First-principles data

Crystal  Space group  Functional  Result
Al2SeS2  I41md  r2SCAN+rVV10  rms vibrational amplitude of aluminum in the c direction at 298 K 0.108 Å; rms displacement of Al perpendicular to c at 298 K 0.104 Å; rms vibrational amplitude of selenium in the c direction at 298 K 0.117 Å; rms displacement of Se perpendicular to c at 298 K 0.147 Å; rms vibrational amplitude of sulfur in the c direction at 298 K 0.105 Å; rms displacement of S perpendicular to c at 298 K 0.102 Å
RhMn4S8  C2/m  r²SCAN  rms displacement of Mn along the a axis at 298 K 0.093 Å; rms displacement of Mn along the b axis at 298 K 0.080 Å; rms vibrational amplitude of manganese in the c direction at 298 K 0.086 Å; rms displacement of Rh along the a axis at 298 K 0.073 Å; rms displacement of Rh along the b axis at 298 K 0.073 Å; rms vibrational amplitude of rhodium in the c direction at 298 K 0.074 Å